Ag3O in P-31m, wavelength: 633, thickness: 10 by GGA-PBEsol → volume-normalized absorption cross-section of a small spherical particle in water, averaged over λ = 400–700 nm 15.8 μm² per μm³, volume-normalized absorption cross-section of a small spherical particle in water, averaged over λ = 700–1350 nm 4.9 μm² per μm³, imaginary part of the interband dielectric function averaged over 800–2500 nm 10.9
hexagonal Al3Ti5C in P6_3/mcm, no. 193, wavelength: 633, thickness: 10 by GGA-PBEsol → volume-normalized absorption cross-section of a small spherical particle in water, averaged over λ = 400–700 nm 17.2 μm² per μm³, volume-normalized absorption cross-section of a small spherical particle in water, averaged over λ = 700–1350 nm 5.0 μm² per μm³, imaginary part of the interband dielectric function averaged over 800–2500 nm 37.5